DFT results

Crystal, Space group, Theory, Result
CHfZr, "P3m1, trigonal", PBEsol, unit cell volume (Z = 1) 49.42 Å³; volume per atom 16.47 Å³
AsGa4PSb2, "Amm2, orthorhombic", LDA, unit cell volume 388.2 Å³; number of formula units Z 2
AlB2-type B2Y, -, LDA, unit-cell volume (3 atoms) 34.78 Å³
Ga3RhTi, "Pm-3m, cubic", r2SCAN, volume of the conventional unit cell (15 atoms) 227.7 Å³; volume per atom 15.18 Å³